Simulation summary

1. octalithium stannate (space group R-3, rhombohedral): r2SCAN meta-GGA volume of the conventional unit cell (hexagonal axes, 45 atoms) 390.6 Å³
2. LiNi₆Sn₄ (space group R-3m, rhombohedral): DFT (PBE) unit cell volume (hexagonal axes) 496.0 Å³, number of formula units Z 3, volume per atom 15.03 Å³
3. WMo5Al2 (space group P-4m2): HSEsol cell volume 117.5 Å³, number of atoms in the cell 8
4. Au₂BiSn (space group P-6m2, hexagonal): DFT (PBE) cell volume (4 atoms) 101.2 Å³, volume per atom 25.29 Å³
5. Tl3BrCl2 (space group Immm): r2SCAN+rVV10 unit-cell volume 401.4 Å³, number of formula units Z 2, volume per atom 33.45 Å³
6. BaAgInBi (space group Cmcm, orthorhombic): r2SCAN meta-GGA unit cell volume (16 atoms) 503.0 Å³
7. GaSBr (space group Pca2₁, orthorhombic): HSE06+D3 unit cell volume 304.6 Å³, number of formula units Z 4
8. alpha-PbO2-type tin dioxide (space group Pbcn, orthorhombic): DFT (PBE) unit-cell volume (Z = 4) 147.0 Å³
9. Sc3Cu2Zn (space group P4/mmm): HSE06 hybrid DFT conventional cell volume 107.5 Å³, number of atoms in the cell 6, volume per atom 17.91 Å³
10. InGaAl₂N₄ (space group P-42m, tetragonal): PET-OMAD-S+D3(BJ) (machine-learned potential) unit-cell volume (8 atoms) 93.12 Å³
11. AgPH₂S₄ (space group P1, triclinic): r2SCAN meta-GGA cell volume V (Z = 1) 163.9 Å³, volume per atom 20.49 Å³
12. ordered Zr₀.₂₅Ti₀.₇₅O₂ (space group Pm, monoclinic): rigid-ion Morse (force field) volume of the conventional unit cell 214.4 Å³, number of atoms in the cell 12
13. CoMn3Te4 (space group P-3m1): DFT (PBE) (remark: not the ground state) unit cell volume (Z = 1) 170.3 Å³
14. BaPb₂Zr₃O₉ (space group Amm2, orthorhombic): MACE-MPA-0 (machine-learned potential) conventional cell volume (Z = 2) 459.3 Å³
15. As3AlN4 (space group R3m): r2SCAN meta-GGA volume of the conventional unit cell (hexagonal axes, Z = 3) 387.9 Å³
16. TiWTaC₃ (space group P3m1, trigonal): HISS unit-cell volume 61.65 Å³, number of formula units Z 1, volume per atom 10.27 Å³